Computed values

LiBa3Nb2O5(BO3)2F [Imm2, No. 44] | r2SCAN meta-GGA | volume per atom 13 A^3/atom
LaY2Rh2 [Cmcm, No. 63] | r2SCAN meta-GGA | EFG Vzz (La) -5.48 ×10²¹ V/m² | La-site field-gradient asymmetry parameter 0.22 | magnitude of e²qQ/h at the La site 27.3 MHz | La NQR frequency ν_NQR (highest line) 5.82 MHz | EFG Vzz (Y) 6.49 ×10²¹ V/m² | Y-site field-gradient asymmetry parameter 0.01